DFT results

With PET-MAD-S 1.6 (machine-learned potential), we obtain for monoclinic Cu2CdGeTe4 (space group C2, #5) a unit cell volume of 460.2 Å³ and a number of atoms in the cell of 16.

Calculations on tetragonal MnCu5Au2 (space group I4/mmm, #139) with r2SCAN yield a volume of the unit cell (16 atoms) of 215.5 Å³.

With PET-OMat-S (machine-learned potential), we obtain for K2MnCl6 (space group Fm-3m) a unit cell volume (36 atoms) of 969.5 Å³.

Calculations on triclinic NaCaB5O6(OH)6·5H2O (space group P-1, #2) with vdW-DF-cx yield a unit cell volume (Z = 2) of 668.8 Å³.